DFT results

Within r²SCAN, La3V2N6 in I4/mmm is found to have a zz component of the V electric-field-gradient tensor in its principal axis system of 5.10 ×10²¹ V/m², an EFG asymmetry parameter η at the V site of 0.00, an abs(C_Q) for V of 6.42 MHz and a highest nuclear quadrupole resonance frequency of vanadium of 1.37 MHz.
Within r²SCAN, the zirconium rhodium nitride Zr6RhN in No. 2 is found to have a zz component of the Rh electric-field-gradient tensor in its principal axis system of 13.1 ×10²¹ V/m², an EFG asymmetry parameter η at the Rh site of 0.24, a zz component of the N electric-field-gradient tensor in its principal axis system of 1.31 ×10²¹ V/m², an EFG asymmetry parameter η at the N site of 0.73, an abs(C_Q) for N of 0.649 MHz and a highest nuclear quadrupole resonance frequency of nitrogen of 0.605 MHz.
Within r2SCAN+rVV10, the lanthanum yttrium carbide LaYC in No. 156 is found to have a zz component of the La electric-field-gradient tensor in its principal axis system of -18.4 ×10²¹ V/m², an EFG asymmetry parameter η at the La site of 0.00, an abs(C_Q) for La of 91.8 MHz, a highest nuclear quadrupole resonance frequency of lanthanum of 19.7 MHz, a zz component of the Y electric-field-gradient tensor in its principal axis system of 0.10 ×10²¹ V/m² and an EFG asymmetry parameter η at the Y site of 0.00.
Within r²SCAN, intermetallic Ca2Pd3InGa4 in No. 115 is found to have a zz component of the Ca electric-field-gradient tensor in its principal axis system of 1.50 ×10²¹ V/m², an EFG asymmetry parameter η at the Ca site of 0.19, an abs(C_Q) for Ca of 1.47 MHz, a highest nuclear quadrupole resonance frequency of calcium of 0.315 MHz, a zz component of the In electric-field-gradient tensor in its principal axis system of -3.18 ×10²¹ V/m² and an EFG asymmetry parameter η at the In site of 0.00.
Within r2SCAN+rVV10, the lanthanum ruthenium telluride La5Ru2Te2 in No. 64 is found to have a zz component of the Ru electric-field-gradient tensor in its principal axis system of -0.93 ×10²¹ V/m², an EFG asymmetry parameter η at the Ru site of 0.79, an abs(C_Q) for Ru of 10.3 MHz, a highest nuclear quadrupole resonance frequency of ruthenium of 2.82 MHz, a zz component of the Te electric-field-gradient tensor in its principal axis system of 4.17 ×10²¹ V/m² and an EFG asymmetry parameter η at the Te site of 0.10.
Within r²SCAN, the lanthanum palladium bismuth arsenide La2Pd4BiAs3 in No. 115 is found to have a zz component of the La electric-field-gradient tensor in its principal axis system of 3.63 ×10²¹ V/m², an EFG asymmetry parameter η at the La site of 0.15, an abs(C_Q) for La of 18.1 MHz, a highest nuclear quadrupole resonance frequency of lanthanum of 3.87 MHz, a zz component of the Bi electric-field-gradient tensor in its principal axis system of -53.4 ×10²¹ V/m² and an EFG asymmetry parameter η at the Bi site of 0.00.
Ca2BrClF2 in No. 99 was studied in r2SCAN+rVV10, where its zz component of the Br electric-field-gradient tensor in its principal axis system equals -2.69 ×10²¹ V/m², its EFG asymmetry parameter η at the Br site equals 0.00, its abs(C_Q) for Br equals 20.1 MHz, its highest nuclear quadrupole resonance frequency of bromine equals 10.1 MHz, its zz component of the Cl electric-field-gradient tensor in its principal axis system equals -4.41 ×10²¹ V/m² and its EFG asymmetry parameter η at the Cl site equals 0.00.
Within r²SCAN, intermetallic Ba2CaMg3 in No. 123 is found to have a zz component of the Ba electric-field-gradient tensor in its principal axis system of -3.63 ×10²¹ V/m², an EFG asymmetry parameter η at the Ba site of 0.00, an abs(C_Q) for Ba of 20.7 MHz, a highest nuclear quadrupole resonance frequency of barium of 10.4 MHz, a zz component of the Ca electric-field-gradient tensor in its principal axis system of 1.07 ×10²¹ V/m² and an EFG asymmetry parameter η at the Ca site of 0.00.
Within r2SCAN+rVV10, the potassium sodium uranium sulfide K3NaU2S6 in No. 12 is found to have a zz component of the Na electric-field-gradient tensor in its principal axis system of 0.38 ×10²¹ V/m², an EFG asymmetry parameter η at the Na site of 0.23, an abs(C_Q) for Na of 0.947 MHz and a highest nuclear quadrupole resonance frequency of sodium of 0.478 MHz.
Within r2SCAN+rVV10, BaScBi2 in C2/m is found to have a zz component of the Ba electric-field-gradient tensor in its principal axis system of 2.60 ×10²¹ V/m², an EFG asymmetry parameter η at the Ba site of 0.40, an abs(C_Q) for Ba of 14.9 MHz, a highest nuclear quadrupole resonance frequency of barium of 7.62 MHz, a zz component of the Sc electric-field-gradient tensor in its principal axis system of 1.57 ×10²¹ V/m² and an EFG asymmetry parameter η at the Sc site of 0.72.
Within r²SCAN, the thallium vanadium sulfide TlV5S8 in No. 8 is found to have a zz component of the Tl electric-field-gradient tensor in its principal axis system of -5.58 ×10²¹ V/m² and an EFG asymmetry parameter η at the Tl site of 0.53.
Within r²SCAN, the yttrium tantalum carbide Y5Ta2C7 in No. 65 is found to have a zz component of the Ta electric-field-gradient tensor in its principal axis system of -43.2 ×10²¹ V/m², an abs(C_Q) for Ta of 3312 MHz and a highest nuclear quadrupole resonance frequency of tantalum of 708 MHz.
Within r2SCAN+rVV10, the sodium hydride NaH3 in No. 12 is found to have a zz component of the Na electric-field-gradient tensor in its principal axis system of 2.54 ×10²¹ V/m², an EFG asymmetry parameter η at the Na site of 0.03, an abs(C_Q) for Na of 6.38 MHz and a highest nuclear quadrupole resonance frequency of sodium of 3.19 MHz.
Within r2SCAN+U, the aluminum tungsten molybdenum oxide AlW2MoO8 in No. 13 is found to have a zz component of the Mo electric-field-gradient tensor in its principal axis system of 6.85 ×10²¹ V/m², an EFG asymmetry parameter η at the Mo site of 0.19, an abs(C_Q) for Mo of 3.64 MHz and a highest nuclear quadrupole resonance frequency of molybdenum of 1.09 MHz.
Within r2SCAN+rVV10, (S8)3(PBr3) in No. 160 is found to have a zz component of the P electric-field-gradient tensor in its principal axis system of -9.22 ×10²¹ V/m², an EFG asymmetry parameter η at the P site of 0.00, a zz component of the Br electric-field-gradient tensor in its principal axis system of 58.6 ×10²¹ V/m², an EFG asymmetry parameter η at the Br site of 0.04, an abs(C_Q) for Br of 437 MHz and a highest nuclear quadrupole resonance frequency of bromine of 219 MHz.
La6Al2CO in Fm-3m was studied in r²SCAN, where its zz component of the La electric-field-gradient tensor in its principal axis system equals -21.6 ×10²¹ V/m², its EFG asymmetry parameter η at the La site equals 0.00, its abs(C_Q) for La equals 107 MHz, its highest nuclear quadrupole resonance frequency of lanthanum equals 23.0 MHz, its zz component of the Al electric-field-gradient tensor in its principal axis system equals 0.00 ×10²¹ V/m² and its zz component of the C electric-field-gradient tensor in its principal axis system equals 0.00 ×10²¹ V/m².